Computed values

| Formula | Symmetry | Theory | Result |
|---|---|---|---|
| C₅H₃ClCuN₂O₂ | No. 57 | r2SCAN+rVV10 | Vzz(Cl) 5.70 ×10²¹ V/m²; Cl quadrupolar asymmetry parameter ηQ 0.39; magnitude of CQ(Cl) 11.3 MHz; highest Cl NQR frequency 5.77 MHz |
| SrCu₃Zr₄O₁₂ | No. 204 | r2SCAN+U | Vzz(Sr) 0.00 ×10²¹ V/m²; Vzz(Cu) -11.1 ×10²¹ V/m²; Cu quadrupolar asymmetry parameter ηQ 0.19; magnitude of CQ(Cu) 58.9 MHz; highest Cu NQR frequency 29.6 MHz; Vzz(Zr) -0.27 ×10²¹ V/m² |